Computed values

We ran r²SCAN on LaSc7 (Fm-3m) and found that its formation energy relative to the convex hull is 101 meV atom⁻¹, its cohesive energy of the solid is 3.91 eV atom⁻¹, its total density of states (TDOS) at EF is 1.44 per eV per atom, its Sommerfeld parameter γ from the bare DOS at EF is 27.20 mJ/(mol K²) and its mass per unit volume is 3.59 g/cm³.
We ran r²SCAN on AgMgSe2 (P4/mmm) and found that its formation energy relative to the convex hull is 31 meV atom⁻¹, its cohesive energy of the solid is 3.17 eV atom⁻¹, its total density of states (TDOS) at EF is 0.29 per eV per atom, its Sommerfeld parameter γ from the bare DOS at EF is 2.76 mJ/(mol K²) and its mass per unit volume is 5.86 g/cm³.
When Ir2Zr3Y (Pmc21) is calculated with r²SCAN, the formation energy relative to the convex hull is 19 meV atom⁻¹, the cohesive energy of the solid is 6.68 eV atom⁻¹, the total density of states (TDOS) at EF is 0.85 per eV per atom, the Sommerfeld parameter γ from the bare DOS at EF is 12.06 mJ/(mol K²), the mass per unit volume is 9.67 g/cm³ and the formation energy per atom including spin-orbit coupling is -0.782 eV atom⁻¹.
When IrRuLa2Ge4 (Amm2) is calculated with r²SCAN, the formation energy relative to the convex hull is 38 meV atom⁻¹, the cohesive energy of the solid is 5.39 eV atom⁻¹, the total density of states (TDOS) at EF is 0.55 per eV per atom, the Sommerfeld parameter γ from the bare DOS at EF is 10.32 mJ/(mol K²), the mass per unit volume is 8.58 g/cm³ and the formation energy per atom including spin-orbit coupling is -0.787 eV atom⁻¹.
When NbTiSi2P2 (P4mm) is calculated with r²SCAN, the formation energy relative to the convex hull is 84 meV atom⁻¹, the cohesive energy of the solid is 5.26 eV atom⁻¹, the total density of states (TDOS) at EF is 0.27 per eV per atom, the Sommerfeld parameter γ from the bare DOS at EF is 3.84 mJ/(mol K²) and the mass per unit volume is 4.79 g/cm³.
We ran r²SCAN on YP2O7 (Pa-3) and found that its formation energy relative to the convex hull is 157 meV atom⁻¹, its cohesive energy of the solid is 5.69 eV atom⁻¹, its total density of states (TDOS) at EF is 0.56 per eV per atom, its Sommerfeld parameter γ from the bare DOS at EF is 13.3 mJ/(mol K²) and its mass per unit volume is 2.53 g/cm³.
When Rh3V2 (Immm) is calculated with r²SCAN, the formation energy relative to the convex hull is 52 meV atom⁻¹, the cohesive energy of the solid is 5.52 eV atom⁻¹, the total density of states (TDOS) at EF is 0.94 per eV per atom, the Sommerfeld parameter γ from the bare DOS at EF is 11.15 mJ/(mol K²) and the mass per unit volume is 10.07 g/cm³.
When Mo3W8Ta (C2/m) is calculated with r²SCAN, the formation energy relative to the convex hull is 21 meV atom⁻¹, the cohesive energy of the solid is 7.41 eV atom⁻¹, the total density of states (TDOS) at EF is 0.34 per eV per atom, the Sommerfeld parameter γ from the bare DOS at EF is 9.7 mJ/(mol K²), the mass per unit volume is 16.78 g/cm³ and the formation energy per atom including spin-orbit coupling is -0.025 eV atom⁻¹.